{"formula": "Cu3RhF9", "sg": "Cc", "xc": "r2SCAN", "nearest-neighbour Cu–F distance [Å]": 1.81, "nearest-neighbour Rh–F distance [Å]": 1.93}
{"formula": "Fr2KGa9", "sg": "I-4m2", "xc": "r2SCAN shifted to the HSE06 gap", "n_∞": 5.14, "ε_inf": 26.4, "index of refraction at 589 nm": 4.79, "static electronic birefringence": 0.870, "Δn at 589 nm": 1.157, "direct absorption onset at α = 1 μm⁻¹ [eV]": 0.72}
{"formula": "β-tridymite SiO2", "sg": "P63/mmc", "xc": "r2SCAN shifted to the HSE06 gap", "n_∞": 1.40, "ε_inf": 1.97, "index of refraction at 589 nm": 1.41, "static electronic birefringence": 0.000, "Δn at 589 nm": 0.000, "V-number": 88, "measured": "refractive index 1.47 (tridymite, mean index, high-temperature form); SiO2 (quartz, P3121): size of the birefringence 0.00906 (single crystal, at 632.8 nm); SiO2 (α-quartz, P3121): electronic permittivity 2.4"}
{"formula": "rock-salt ZnO", "case": "-0.5% uniaxial deformation along [111]", "xc": "HSE06", "calculated energy gap [eV]": 2.75, "measured": "unstrained ZnO (hexagonal): band gap 3.2 eV (300 K, direct)"}